compound  space group  functional  result
Ti3CN2  Cmmm, #65  PET-OMat-S (machine-learned potential)  cell volume V (Z = 4) 235.0 Å³
UCuNaSe4  P2_1/m, #11  DFT (r2SCAN)  cell volume V 336.4 Å³; number of formula units Z 2; volume per atom 24.03 Å³
RuNa3F7  Cm, #8  DFT-PBEsol  cell volume V 305.7 Å³; number of formula units Z 2; volume per atom 13.90 Å³
ScBaSi  P4/nmm, #129  revTPSS  cell volume V (6 atoms) 171.5 Å³